Calculated properties

Formula; Space group; Theory; Smallest first-neighbour distance of titanium [Å]; Largest Ti–ligand distance in the first coordination shell [Å]
Zr2TiMoN4; P2/m; r2SCAN; 2.155; 2.168